DFT results

Within PET-OMat-S (machine-learned potential), K2InCoF6 in Fm-3m, No. 225 is found to have a unit cell volume (40 atoms) of 651.8 Å³. rock salt lanthanum monosulfide was studied in r²SCAN, where its unit cell volume (8 atoms) equals 204.2 Å³ and its volume per atom equals 25.53 Å³. Within GGA-PBEsol, CoAl7 in C2/m, No. 12 is found to have a unit cell volume (Z = 2) of 237.2 Å³. MoPd8 in I4/mmm, No. 139 was studied in r²SCAN, where its unit cell volume (18 atoms) equals 267.5 Å³ and its volume per atom equals 14.86 Å³. Within r²SCAN, Ta2NbMo3 in P4/mmm, No. 123 is found to have a unit cell volume (Z = 1) of 100.1 Å³ and a volume per atom of 16.68 Å³. Within GGA-PBEsol, Ti2CrMo in P4/mmm, No. 123 is found to have a unit cell volume of 58.54 Å³ and a number of atoms in the cell of 4. Within r2SCAN+rVV10, silver tetrafluoroaurate (AgAuF4) in C2/m, No. 12 is found to have a unit cell volume (Z = 2) of 176.8 Å³. Within r²SCAN, Y2HfO5 in Cmcm, No. 63 is found to have a unit cell volume of 496.0 Å³, a number of atoms in the cell of 32 and a volume per atom of 15.50 Å³.